DFT results

Task: estimate the PBEsol result for B3AlAs4 (Amm2, #38).
Answer: transverse elastic wave velocity in the polycrystal 4.142 km s⁻¹ and ΘD (elastic) 541.5 K

Q: What does r2SCAN give for Sn2InCa3 (P4/mmm, #123)?
A: The lightness (L*) is 83, the CIE a* is 2, the b* is 19 and the CIE 1976 a,b chroma is 19.

Task: estimate the HSE06 result for GaIr2Ta2Sb (I-42d, #122).
Answer: electronic contribution to the dielectric constant 15.5, real part of the refractive index 3.94, linear birefringence 0.008, normal-incidence reflectivity from ε∞ 0.354 and electronic polarizability 22.4 Å³ per formula unit

Q: What does r2SCAN+rVV10 give for cubic CaO(100) on cubic Gd3Ga5O12(110)?
A: The W_sep is 1.56 J/m2, the shortest nearest-neighbor distance across the interface is 1.86 Å and the interfacial dipole shift is -0.69 eV.